compound	symmetry	theory	result
tetragonal W2GeSi3	P4/mmm, #123	HSE06	unit cell volume 165.0 Å³; number of formula units Z 2; volume per atom 13.75 Å³
tetragonal NaRbK2OI2	I4mm, #107	r2SCAN	conventional cell volume 479.6 Å³; number of atoms in the cell 14; volume per atom 34.25 Å³
tetragonal Nb2Ni3RhAl6 intermetallic	I4mm, #107	PBEsol	volume of the unit cell 324.5 Å³; number of formula units Z 2
Y4Se3SCl4	Fmm2	HSE06+D3	unit-cell volume 1377 Å³; number of formula units Z 4
orthorhombic Ag2SeO4	Pnma, #62	r2SCAN	unit cell volume (28 atoms) 401.8 Å³; volume per atom 14.35 Å³
MoSi2-type Au2Al	-	PET-OMat-S (machine-learned potential)	cell volume V (6 atoms) 100.4 Å³
Hg2ZnS2Se	P3m1	PET-OMat-S (machine-learned potential)	cell volume V 154.9 Å³; number of formula units Z 1
tetragonal Cs2MoOF5	I4mm, #107	SevenNet-l3i5+D3(BJ) (machine-learned potential)	unit-cell volume 389.8 Å³; number of atoms in the cell 18
tetragonal bismuth indium selenide BiIn4Se3	I4/mmm, #139	r²SCAN+rVV10	volume of the unit cell 417.9 Å³; number of atoms in the cell 16; volume per atom 26.12 Å³
rhombohedral InB4N4P	R3m, #160	PBEsol	unit cell volume (hexagonal axes) 256.9 Å³; number of formula units Z 3; volume per atom 8.565 Å³
monoclinic Sc2TeSe	Cm, #8	r2SCAN	unit-cell volume 742.6 Å³; number of atoms in the cell 32; volume per atom 23.21 Å³
MgZnSe2	Pna21	PBEsol	cell volume 387.8 Å³; number of formula units Z 4; volume per atom 24.24 Å³
monoclinic In2AsAlSb4	Pm, #6	TM	cell volume V (Z = 1) 253.7 Å³
tetragonal strontium magnesium oxide SrMgO2	P4/nmm, #129	r2SCAN	conventional cell volume (8 atoms) 109.3 Å³
AgFeHf2O6	R3	PET-OMat-S (machine-learned potential)	volume of the unit cell (hexagonal axes, Z = 3) 371.4 Å³
hexagonal SiO2	P6322, #182	r2SCAN	unit cell volume 188.0 Å³; number of formula units Z 4